With r²SCAN+U, we obtain for Mn2O3(OH) in Pm a gain of a spin spiral over the lowest collinear order of 0.0 meV per magnetic atom, a twist of the spin spiral of 0 ° per nm, an angle from collinear of the spiral's nearest spins that turn of 0.00 ° and a share of a twist's cost that competing couplings take away of 115 %.